- La₂NiTiO₆ (space group Fm-3m): GGA-PBEsol (remark: not the ground state) volume of the conventional unit cell 464.2 Å³, number of atoms in the cell 40
- Cs₃Rb₂Ca₂Cl₉ (space group I4/mmm): r²SCAN+rVV10 volume of the conventional unit cell 1127 Å³, number of formula units Z 2
- UTi4N5 (space group R-3m): r²SCAN volume of the conventional unit cell (hexagonal axes, 30 atoms) 309.3 Å³
- PbHgSe₂ (space group P3m1): PET-MAD-S 1.6+D3(BJ) (machine-learned potential) volume of the conventional unit cell (4 atoms) 136.2 Å³